compound & space group & method & remark & result \\
\hline
SrMg2MnH8 (strontium magnesium manganese hydride) & P-3m1 & r2SCAN & - & magnetic moment 0.00 Bohr magnetons per atom \\
PtAl$_{4}$Ga & P4/mmm, no. 123 & PBEsol & without LO-TO splitting & highest optical phonon frequency at Γ 330 cm⁻¹ \\